compound	symmetry	functional	average plasma frequency ωp [eV]
YMgTl	#189	r²SCAN+rVV10, from the Fermi surface	1.44
Ni₂TaTe₂	#12	r²SCAN+rVV10, from the Fermi surface	2.67